PBE+D3(BJ) predicts that MoReS₃Se in No. 156 (remark: another spin order may be lower) has a total magnetic moment of 0.54 μB/formula unit.